Simulation summary

| crystal | space group | method | result |
|---|---|---|---|
| KTe | Pbam | PBEsol | volume of the conventional unit cell 273.7 Å³; number of atoms in the cell 8; volume per atom 34.21 Å³ |
| Pt2PdLa2Ba | P21/m | r2SCAN+rVV10 | volume of the conventional unit cell 316.2 Å³; number of formula units Z 2; volume per atom 26.35 Å³ |
| rhombohedral BN | - | r2SCAN+rVV10 | volume of the conventional unit cell (hexagonal axes) 52.83 Å³; number of atoms in the cell 6 |
| VTiSe4 | P2/m | r2SCAN+rVV10 | volume of the conventional unit cell 127.0 Å³; number of formula units Z 1 |
| chalcopyrite-type ZnSiP2 | - | PET-OMat-S (machine-learned potential) | volume of the conventional unit cell 309.0 Å³; number of formula units Z 4 |
| Fe2K3O8 | R-3m | r2SCAN | volume of the conventional unit cell (hexagonal axes, 39 atoms) 596.3 Å³ |
| TiYSi | P4/nmm | HSE06 | volume of the conventional unit cell 122.6 Å³; number of atoms in the cell 6 |
| Ga3InO3N2 | P63mc | r2SCAN | volume of the conventional unit cell 207.2 Å³; number of atoms in the cell 18 |
| BaSeO3 | R3m | r2SCAN | volume of the conventional unit cell (hexagonal axes, 15 atoms) 251.5 Å³; volume per atom 16.77 Å³ |
| defect pyrochlore W2CsO6 | - | PBE | volume of the conventional unit cell (Z = 8) 1134 Å³ |
| In2ZnAg2S5 | I-42d | r2SCAN | volume of the conventional unit cell 1880 Å³; number of formula units Z 8; volume per atom 23.50 Å³ |
| α-Ti | - | PET-MAD-S 1.6 (machine-learned potential) | volume of the conventional unit cell 34.89 Å³; number of atoms in the cell 2 |
| ordered BaTe0.75Se0.25 | Pm-3m | HSE12 | volume of the conventional unit cell (8 atoms) 334.7 Å³ |
| Zn3CdSeTeS2 | Pmm2 | LDA | volume of the conventional unit cell 179.4 Å³; number of formula units Z 1 |
| Sn4PbS5 | R-3m | PET-MAD-S 1.6 (machine-learned potential) | volume of the conventional unit cell (hexagonal axes, 30 atoms) 755.0 Å³ |
| CaMg3 | Fm-3m | MS-B86bl | volume of the conventional unit cell (16 atoms) 434.2 Å³ |
| CoRh2GeO6 | R3 | r2SCAN+U | volume of the conventional unit cell (hexagonal axes) 306.3 Å³; number of atoms in the cell 30; volume per atom 10.21 Å³ |
| Sr2Au3Ge | R-3m | HSE06 | volume of the conventional unit cell (hexagonal axes) 413.0 Å³; number of formula units Z 3 |
| Ta2O5 | C2 | r2SCANh | volume of the conventional unit cell 155.8 Å³; number of formula units Z 2 |
| Co2MgO4 | Pmmn | r2SCAN+rVV10 | volume of the conventional unit cell 262.9 Å³; number of atoms in the cell 28 |
| elpasolite YLiCs2Cl6 | - | r2SCAN | volume of the conventional unit cell (40 atoms) 1155 Å³ |
| CoNiB | Ima2 | PET-OMat-S (machine-learned potential) | volume of the conventional unit cell 104.1 Å³; number of formula units Z 4 |
| GeCSi6 | Pm | PBE | volume of the conventional unit cell (8 atoms) 143.3 Å³; volume per atom 17.92 Å³ |
| Mg2Pd3Sb | P-3m1 | LDA | volume of the conventional unit cell (6 atoms) 96.27 Å³ |